Simulation summary

compound; theory; remark; relative energy (octahedral 1T polymorph taken as zero) [meV/atom]
pyrite-type palladium diselenide; LDA (VWN); doubtful: it includes the strain energy of another functional's geometry; 49.23